First-principles data

Task: estimate the DFT-PBEsol result for B2Al4N3As3 in P3m1.
Answer: conventional cell volume (12 atoms) 159.2 Å³

Task: estimate the MACE-MPA-0 (machine-learned potential) result for Zn2SiGeN4 in Pc.
Answer: unit cell volume 179.8 Å³ and number of formula units Z 2

Q: What does DFT-HSE06 give for V$_3$Ta$_2$ in Fmmm, no. 69?
A: The unit-cell volume is 303.6 Å³, the number of formula units Z is 4 and the volume per atom is 15.18 Å³.

Task: estimate the DFT-r2SCAN result for ZnAl₂B₂ON₄ in P2₁.
Answer: unit cell volume (80 atoms) 780.8 Å³

Q: What does r2SCAN+rVV10 give for In$_2$Zn$_2$Se$_5$ in C2, no. 5?
A: The cell volume V (18 atoms) is 466.0 Å³.

Q: What does DFT-PBEsol give for MoVTi$_6$C$_6$N$_2$ in Pm, no. 6?
A: The unit cell volume (16 atoms) is 153.8 Å³.

Q: What does r2SCAN+U give for MnFeO4 in Imma?
A: The unit cell volume is 258.7 Å³, the number of formula units Z is 4 and the volume per atom is 10.78 Å³.

Task: estimate the rev-vdW-DF2 result for ordered Mg$_{0.5}$Zn$_{1.5}$Pt in P6/mmm, no. 191.
Answer: unit cell volume (6 atoms) 98.03 Å³ and volume per atom 16.34 Å³

Task: estimate the DFT-PBEsol result for MgHg5S3Te3 in P3m1.
Answer: conventional cell volume 355.3 Å³ and number of formula units Z 1

Q: What does MACE-MPA-0 (machine-learned potential) give for Au$_8$PdAgSr$_2$ in P$\bar{6}$m2, no. 187?
A: The unit cell volume (12 atoms) is 261.1 Å³.

Q: What does r2SCAN+SOC give for BaAgSn in P4/nmm?
A: The unit cell volume (Z = 2) is 190.4 Å³.

Task: estimate the LAK result for Ta2AlC MAX phase in P63/mmc.
Answer: volume of the unit cell (8 atoms) 116.1 Å³ and volume per atom 14.51 Å³

Q: What does DFT-r2SCAN give for AgCu$_2$Mg in P3, no. 143?
A: The volume of the unit cell (Z = 18) is 1072 Å³.

Task: estimate the DFT-r2SCAN result for MgPb4SSe4 in I4/m.
Answer: volume of the conventional unit cell 546.4 Å³ and number of formula units Z 2

Task: estimate the DFT-r2SCAN result for PbAu$_3$K$_2$ in P6$_3$/mmc, no. 194.
Answer: cell volume V (Z = 2) 308.6 Å³

Q: What does DFT-r2SCAN give for Ga$_3$Cu$_3$Ti$_2$Hf in Amm2, no. 38?
A: The unit cell volume is 267.9 Å³ and the number of atoms in the cell is 18.